Computed values

tetragonal Li2Cu2TiS4 in I-42m, no. 121, neutral vacant Cu site, 36 atoms per supercell, pure elements as reference by HSE06 hybrid DFT (remark: doubtful: it includes the strain energy of another functional's geometry) → formation energy E_f 2.0 eV
cubic Si8C7Ge in F-43m, no. 216, neutral antisite C on the Si sublattice (4-fold site), 64 atoms per supercell, pure elements as reference by DFT (PBEsol) → formation energy E_f 4.9 eV